crystal  space group  method  remark  result
KNO3  Pmmn  HSE06  -  cell volume V (Z = 2) 145.4 Å³
Ag$_{2}$SbAlTe$_{4}$  I$\bar{4}$  HSE06  -  cell volume V 545.9 Å³; number of formula units Z 2; volume per atom 34.12 Å³
AlGaInP$_{3}$  P6$_{3}$mc  PBEsol  -  cell volume V (12 atoms) 263.0 Å³
Y3HfNi8  R3m  r2SCAN  -  cell volume V (hexagonal axes, Z = 3) 526.7 Å³
FeBaF$_{4}$  Cmc2$_{1}$  r2SCAN+U  -  cell volume V (24 atoms) 366.0 Å³
Zn$_{2}$Cd$_{2}$LaBa  P$\bar{3}$m1  PBEsol  -  cell volume V 160.2 Å³; number of formula units Z 1; volume per atom 26.69 Å³
quadruple perovskite TmCu3Mn4O12  Im-3  r2SCAN  -  cell volume V 375.6 Å³; number of atoms in the cell 40
Mo$_{2}$GdBaO$_{6}$  P$\bar{1}$  r2SCAN+U  -  cell volume V (20 atoms) 264.8 Å³; volume per atom 13.24 Å³
Rb3AuI2  Immm  PBEsol  -  cell volume V 553.7 Å³; number of formula units Z 2
GaIn$_{3}$TeSe$_{3}$  P3m1  PET-OMat-S+D3(BJ) (machine-learned potential)  -  cell volume V 235.0 Å³; number of formula units Z 1
Ru$_{4}$C  P$\bar{3}$m1  r2SCAN  -  cell volume V 240.4 Å³; number of atoms in the cell 20
MoTh$_{2}$C$_{2}$  I4/mmm  r2SCAN  -  cell volume V (Z = 2) 190.6 Å³
SmIrAl6  P4/mmm  PBEsol  not the ground state  cell volume V (8 atoms) 151.5 Å³
Sc4FeCo  P4/mmm  optPBE-vdW  -  cell volume V 113.0 Å³; number of formula units Z 1
Ba2SrLu4O9  R3  PBEsol+D3(BJ)  -  cell volume V (hexagonal axes, Z = 3) 736.6 Å³
magnesium tin nitride (MgSnN$_{2}$)  P4/m  HSE06  -  cell volume V 261.1 Å³; number of atoms in the cell 16
VTi$_{3}$O$_{8}$  C222  PBEsol  -  cell volume V (Z = 2) 267.9 Å³; volume per atom 11.16 Å³
W$_{2}$NbCN$_{2}$  Cm  LDA  -  cell volume V (Z = 2) 122.1 Å³; volume per atom 10.17 Å³
AlFe$_{2}$Zr$_{6}$  Immm  r2SCAN  -  cell volume V 722.5 Å³; number of formula units Z 4; volume per atom 20.07 Å³
AlIn$_{2}$P$_{2}$Sb  Imm2  PET-OMAD-S (machine-learned potential)  -  cell volume V 316.7 Å³; number of formula units Z 2; volume per atom 26.39 Å³
trigonal selenium  P3$_{2}$21  vdW-DF-cx  -  cell volume V 72.67 Å³; number of atoms in the cell 3
PbGeI$_{4}$  C2/m  PET-OMat-S (machine-learned potential)  -  cell volume V (Z = 2) 472.8 Å³
Pd2InGe  Pmn21  PBEsol  -  cell volume V (Z = 2) 137.4 Å³
Al$_{2}$Co$_{5}$FeV$_{4}$  I4/mmm  r2SCAN  -  cell volume V 284.3 Å³; number of atoms in the cell 24